Formula; Symmetry; Theory; Result
PdSe2Tl2; Pbam, #55; r2SCAN+rVV10; "interband ε2 (0.5 eV) 0.30; interband ε2 (0.75 eV) 2.6; interband ε2 (1 eV) 14; interband ε2 (1.25 eV) 20; interband ε2 (1.5 eV) 22; interband ε2 (2 eV) 15"
ScTiNi2Sn2; R3m; r2SCAN; mean interband ε2 from 800 to 2500 nm 8.6
HgI2O2Pb2; C2/m, #12; r2SCAN+rVV10 shifted to the HSE06 gap; "onset of direct absorption at 1 per μm 3.17 eV; calculated onset above band gap 0.52 eV; onset of direct absorption at 10 per μm 3.65 eV; direct absorption at 589 nm 0.00 per μm; efficiency of an ideal solar cell 0.5 μm thick by direct absorption 3.1 %"
Ga2SSe2; Cc; PET-OMAD-S+D3(BJ) (machine-learned potential); "shear modulus (Hill average) 26.51 GPa; Young's modulus (Hill average) 64.98 GPa; Poisson's ratio (Hill average) 0.226; longitudinal speed of sound in a polycrystal 3.905 km/s; transverse speed of sound in a polycrystal 2.325 km/s; elastic Debye temperature 272.2 K"